Simulation summary

At the r²SCAN+rVV10 shifted to the HSE06 gap level, Cl₆I₅Sb (space group P1̄, #2) shows a theoretical absorption onset energy minus bandgap of 0.15 eV, a photon energy hν at the 10 per micron onset of direct absorption of 3.09 eV, a direct absorption coefficient at 589 nm of 1.6 per μm and a η_max of an ideal 0.5 μm thick solar cell (direct transitions only) of 18.8 %.